First-principles data

BaCa2Mg (space group C2/m, no. 12), La replacing Ba, 1/8 substitution by DFT-PBEsol => ΔE_sub 0.09 eV
Nb2MoRh (space group P4/mmm, no. 123) by DFT-r2SCAN => reflectivity (450 nm) 60 %, reflectivity (550 nm) 67 %, reflectivity (633 nm) 69 %, reflectivity (650 nm) 68 %
TeSe2 (space group C2/m) by r2SCAN+rVV10 => stiffness matrix element C44 19.6 GPa, stiffness matrix element C55 7.1 GPa, stiffness matrix element C66 6.2 GPa, stiffness matrix element C15 2.7 GPa, stiffness matrix element C25 -7.4 GPa, stiffness matrix element C35 -9.1 GPa
Mg3Rh4Sb (space group R-3m, no. 166) by DFT-r2SCAN => Rh 4d orbital occupancy per atom 8.8, centre of gravity of the occupied Rh 4d states with respect to the Fermi energy -2.40 eV, Sb 5s orbital occupancy per atom 1.5, centre of gravity of the occupied Sb 5s states with respect to the Fermi energy -10.95 eV, Sb 5p orbital occupancy per atom 3.4, centre of gravity of the occupied Sb 5p states with respect to the Fermi energy -4.99 eV
ZnAl4P2Se4 (space group C222, no. 21), (0 4 1) facet by DFT-r2SCAN => surface energy γ 0.64 J/m2
Sr2GaAlSe5 (space group Cmc21, no. 36), Ga-on-Sr antisite defect, 4a position with (x, y, z) = (0, 0.12, 0.38) by DFT-HSE06 (remark: further charges may be stable) => (+1/-1) transition level above the valence band 1.10 eV, (+1/-1) transition level below the conduction band 1.17 eV
Ta2GaC(0001)/W5Si3(101) interface by r2SCAN+rVV10 => work of separation per unit area 4.86 J/m2, closest atomic contact across the interface 2.53 angstrom, contact potential difference 0.26 eV
Sc4SeS4 (space group C2/m, no. 12) by v2-sregTM => density of states within about 0.2 eV of the Fermi energy 0.458 states/eV per atom
6H-perovskite Ba3MgSb2O9, Li replacing Mg by r2SCAN with HSE06 band edges (remark: further charges may be stable) => unpaired electron number in the q = 0 state 1, unpaired electron number in the q = -1 state 0.00
TiRuAl2 (space group Fm-3m) by HISS => density of states within about 0.2 eV of the Fermi energy 0.595 states/eV per atom, spin polarisation near the Fermi level 78.65 %, largest single-site spin moment (m_max) 0.456 μ_B
Sr2PdCmO6 (space group P21/c, no. 14) by DFT-r2SCAN => plasma frequency ω_p 1.64 eV, v_F,rms 1.92 ×10⁵ m/s, ρλ 39.8 ×10⁻¹⁶ Ω m², smallest intraband plasma frequency 1.55 eV, maximum plasma frequency 1.72 eV, ρλ product along the best axis 35.8 ×10⁻¹⁶ Ω m²
Ni14AlSb (space group P4/mmm, no. 123) by r2SCAN with spin–orbit coupling => μ₀H_a 1.1 T, hardness parameter κ 1.06, theoretical maximum energy product 49 kJ/m³, spin magnetization 0.50 T